Formula & Space group & Method & Result \\
\hline
Y4Pt2GeAs & Pm & r2SCAN & rigidity modulus 46 GPa; modulus of elasticity in tension 119 GPa \\
In$_3$CrF$_6$ (indium chromium fluoride) & R-3, No. 148 & r2SCAN+U & rigidity modulus 9 GPa; modulus of elasticity in tension 24 GPa \\
BaTe$_3$ (barium tritelluride) & P-42$_1$m, No. 113 & r2SCAN+rVV10 & rigidity modulus 19.9 GPa; modulus of elasticity in tension 48.7 GPa; ν 0.22; ρ$_{calc}$ 6.16 g/cm3; B 29.2 GPa; universal anisotropy index A^U 0.90 \\
Ir$_6$ZnGa$_5$ intermetallic & Immm, No. 71 & r2SCAN & rigidity modulus 95 GPa; modulus of elasticity in tension 254 GPa \\
La$_3$Zr$_2$TaN$_6$ (lanthanum zirconium tantalum nitride) & C2/m, No. 12 & r2SCAN & rigidity modulus 124 GPa; modulus of elasticity in tension 308 GPa; ν 0.24; ρ$_{calc}$ 8.44 g/cm3; B 198 GPa; universal anisotropy index A^U 0.14 \\
Sc$_2$PtSi$_3$ (scandium platinum silicide) & P2$_1$/m, No. 11 & r2SCAN & rigidity modulus 60 GPa; modulus of elasticity in tension 155 GPa \\
Sr$_2$Au$_3$Hg intermetallic & Cm, No. 8 & r2SCAN+rVV10 & rigidity modulus 20 GPa; modulus of elasticity in tension 55 GPa \\
Ag$_2$Zn$_3$ intermetallic & I4/mmm, No. 139 & r2SCAN & rigidity modulus 24.1 GPa; modulus of elasticity in tension 67.1 GPa; ν 0.39; ρ$_{calc}$ 8.97 g/cm3; B 103 GPa; universal anisotropy index A^U 24 \\
La$_2$YHfAs$_4$ (lanthanum yttrium hafnium arsenide) & P2/m, No. 10 & r2SCAN+rVV10 & rigidity modulus 55.6 GPa; modulus of elasticity in tension 138 GPa; ν 0.24; ρ$_{calc}$ 6.98 g/cm3; B 89.0 GPa; universal anisotropy index A^U 0.95 \\
Ba2Rh2Al & Immm & r2SCAN & rigidity modulus 18 GPa; modulus of elasticity in tension 48 GPa \\
TiRuTe & F-43m & r2SCAN & rigidity modulus 59.5 GPa; modulus of elasticity in tension 159 GPa; ν 0.33; ρ$_{calc}$ 8.08 g/cm3; B 158 GPa; universal anisotropy index A^U 0.01 \\
Heusler Ru$_2$TiSi & - & r2SCAN & rigidity modulus 149 GPa; modulus of elasticity in tension 377 GPa \\
La$_3$AuGeSe$_7$ & P6$_3$, No. 173 & r2SCAN+rVV10 & rigidity modulus 30.6 GPa; modulus of elasticity in tension 78.4 GPa; ν 0.28; ρ$_{calc}$ 6.62 g/cm3; B 59.5 GPa; universal anisotropy index A^U 0.01 \\
NbRh & Pmma & r2SCAN & rigidity modulus 71 GPa; modulus of elasticity in tension 192 GPa \\
BaGa$_2$O$_4$ (barium gallate) & P6$_3$, No. 173 & r2SCAN & rigidity modulus 36.2 GPa; modulus of elasticity in tension 94.3 GPa; ν 0.30; ρ$_{calc}$ 5.15 g/cm3; B 79.5 GPa; universal anisotropy index A^U 0.08 \\
CaMg$_3$Si$_4$O$_{12}$ & P2/c, No. 13 & r2SCAN & rigidity modulus 66 GPa; modulus of elasticity in tension 165 GPa \\
CdI2-type SiS2 & P-3m1 & r2SCAN+D4 & rigidity modulus 32 GPa; modulus of elasticity in tension 78 GPa \\
MgV2S3 & R-3c & PBEsol & rigidity modulus 56 GPa; modulus of elasticity in tension 140 GPa \\
LaRhPdSn2 & P4/nmm & r2SCAN & rigidity modulus 37.2 GPa; modulus of elasticity in tension 100 GPa; ν 0.35; ρ$_{calc}$ 8.75 g/cm3; B 109 GPa; universal anisotropy index A^U 0.31 \\
ThScSn intermetallic & I4/mmm, No. 139 & PBEsol & rigidity modulus 34 GPa; modulus of elasticity in tension 90 GPa \\
C$_{29}$H$_{29}$NO$_8$S$_2$ & P1, No. 1 & r2SCAN+rVV10 & rigidity modulus 3.5 GPa; modulus of elasticity in tension 9.5 GPa; ν 0.37; ρ$_{calc}$ 1.44 g/cm3; B 12.0 GPa; universal anisotropy index A^U 3.9 \\
Y$_6$MgZn$_5$ intermetallic & Immm, No. 71 & r2SCAN & rigidity modulus 35.0 GPa; modulus of elasticity in tension 88.1 GPa; ν 0.26; ρ$_{calc}$ 5.25 g/cm3; B 60.7 GPa; universal anisotropy index A^U 0.60 \\
PdSiS & P2$_1$3, No. 198 & r2SCAN+rVV10 & rigidity modulus 71 GPa; modulus of elasticity in tension 181 GPa \\
KC$_3$O$_5$N$_4$H & P-1, No. 2 & r2SCAN & rigidity modulus 8.4 GPa; modulus of elasticity in tension 21.7 GPa; ν 0.29; ρ$_{calc}$ 2.04 g/cm3; B 17.0 GPa; universal anisotropy index A^U 1.2 \\
AgMgInSe$_3$ (silver magnesium indium selenide) & Cm, No. 8 & r2SCAN+rVV10 & rigidity modulus 13.3 GPa; modulus of elasticity in tension 36.8 GPa; ν 0.38; ρ$_{calc}$ 4.94 g/cm3; B 51.9 GPa; universal anisotropy index A^U 1.4 \\
HfZrIrPd intermetallic & F-43m, No. 216 & r2SCAN & rigidity modulus 25.9 GPa; modulus of elasticity in tension 74.3 GPa; ν 0.43; ρ$_{calc}$ 13.2 g/cm3; B 183 GPa; universal anisotropy index A^U 4.8 \\
Mn2Co2Al7 & C2/m & r2SCAN & rigidity modulus 83.9 GPa; modulus of elasticity in tension 205 GPa; ν 0.22; ρ$_{calc}$ 4.61 g/cm3; B 121 GPa; universal anisotropy index A^U 0.28 \\
AgAuAl2Te4 & I-4 & r2SCAN+rVV10 & rigidity modulus 18.6 GPa; modulus of elasticity in tension 50.0 GPa; ν 0.35; ρ$_{calc}$ 6.04 g/cm3; B 54.4 GPa; universal anisotropy index A^U 0.77 \\
YAgBi$_2$ intermetallic & P4/nmm, No. 129 & r2SCAN+rVV10 & rigidity modulus 27.2 GPa; modulus of elasticity in tension 71.7 GPa; ν 0.32; ρ$_{calc}$ 9.84 g/cm3; B 64.6 GPa; universal anisotropy index A^U 0.65 \\
YMnF$_5$ (yttrium manganese fluoride) & C2/c, No. 15 & r2SCAN+U & rigidity modulus 30.3 GPa; modulus of elasticity in tension 81.5 GPa; ν 0.35; ρ$_{calc}$ 3.65 g/cm3; B 87.0 GPa; universal anisotropy index A^U 4.5 \\
La$_2$Nb$_6$W$_3$Te$_3$O$_{36}$ & P-3m1, No. 164 & r2SCAN & rigidity modulus 91.8 GPa; modulus of elasticity in tension 208 GPa \\
Heusler ScCu$_2$In & Fm-3m, No. 225 & r2SCAN & rigidity modulus 52.1 GPa; modulus of elasticity in tension 135 GPa; ν 0.29; ρ$_{calc}$ 7.40 g/cm3; B 109 GPa; universal anisotropy index A^U 1.4 \\